DFT (r2SCAN) gives ordered WSi0.5Ge0.5 (Cmmm, No. 65) a unit-cell volume of 119.4 Å³, a number of atoms in the cell of 8 and a volume per atom of 14.93 Å³. DFT (PBEsol) predicts that NiAs-type RhBi (P63/mmc) has a unit-cell volume (Z = 2) of 87.06 Å³. DFT (r2SCAN) gives CuPt-ordered InGaAs2 (R3m) a unit-cell volume (hexagonal axes) of 307.4 Å³ and a number of formula units Z of 3. DFT (r2SCAN) predicts that γ2-Mn5Al8 has a unit-cell volume (hexagonal axes) of 1129 Å³ and a number of atoms in the cell of 78. DFT (PBEsol) gives AgCu4 (P4/nmm) a unit-cell volume of 124.3 Å³ and a number of formula units Z of 2. DFT (PBEsol) predicts that HfInN2 (P4/mmm, No. 123) has a unit-cell volume of 49.13 Å³ and a number of atoms in the cell of 4. r²SCAN+rVV10 predicts that Hf2ZrSnSe3S5 (P1, No. 1) has a unit-cell volume (Z = 1) of 292.8 Å³. DFT (PBEsol) predicts that Ti2CrN3 (C2/c) has a unit-cell volume (Z = 4) of 215.6 Å³. DFT (PBEsol) gives LiLaGeSe4 (P21/m, No. 11) a unit-cell volume of 356.3 Å³ and a number of formula units Z of 2. SevenNet-0 (machine-learned potential) predicts that MoMnO4 (Cmmm, No. 65) (remark: doubtful: it relaxed to a cell whose proportions differ from the given one's by over 8%) has a unit-cell volume (Z = 2) of 143.3 Å³. BEEF-vdW gives RbNaTl2Si2 (P4mm) a unit-cell volume (6 atoms) of 190.4 Å³. DFT (r2SCAN) gives Ta16AgAu (C2/m, No. 12) a unit-cell volume of 644.8 Å³ and a number of atoms in the cell of 36. DFT (LDA) predicts that YRh3Si2 (P6/mmm) has a unit-cell volume (6 atoms) of 92.62 Å³. DFT (r2SCAN) predicts that half-Heusler MgCuSn has a unit-cell volume of 257.4 Å³ and a number of formula units Z of 4. MACE-MPA-0 (machine-learned potential) gives La2Co2AlSi (P4mm, No. 99) a unit-cell volume of 125.2 Å³, a number of formula units Z of 1 and a volume per atom of 20.87 Å³. r²SCAN+rVV10 gives KTlGeTe3 (P-1, No. 2) a unit-cell volume (12 atoms) of 424.2 Å³. PBEsol+D3 gives CdHgSTe (R3m, No. 160) a unit-cell volume (hexagonal axes) of 346.0 Å³, a number of formula units Z of 3 and a volume per atom of 28.84 Å³. DFT (r2SCAN) gives La2MgGeN (P4/mmm, No. 123) a unit-cell volume of 111.9 Å³ and a number of atoms in the cell of 5. r²SCAN+rVV10 gives Cs4Ag2F13 (C2/m, No. 12) a unit-cell volume of 706.8 Å³ and a number of formula units Z of 2. DFT (r2SCAN) gives Mg4Zr4ZnCd (Cmmm, No. 65) a unit-cell volume of 425.2 Å³, a number of formula units Z of 2 and a volume per atom of 21.26 Å³. MACE-MPA-0 (machine-learned potential) predicts that KLaHfO4 (P4/nmm, No. 129) has a unit-cell volume (14 atoms) of 226.3 Å³. r²SCAN+rVV10 gives CaCo3B (Pm-3m) a unit-cell volume of 64.43 Å³, a number of atoms in the cell of 5 and a volume per atom of 12.89 Å³. DFT (PBEsol) gives AlBN2 (Pmn21, No. 31) a unit-cell volume of 64.00 Å³ and a number of atoms in the cell of 8. DFT (PBEsol) predicts that Zr4Ti4CuAg3 (I4mm) has a unit-cell volume of 434.2 Å³ and a number of formula units Z of 2.